Simulation summary

* In₃Nb in I4/mmm: BEEF-vdW cell volume (Z = 2) 172.8 Å³
* P₂TaOsO₈ in I4̄: SevenNet-0 (machine-learned potential) unit-cell volume 223.5 Å³, number of atoms in the cell 24
* BiThLu in I4/mmm: r2SCAN+rVV10 cell volume V 353.9 Å³, number of atoms in the cell 12
* Pd₄W in I4/m: HISS cell volume V 146.0 Å³, number of atoms in the cell 10, volume per atom 14.60 Å³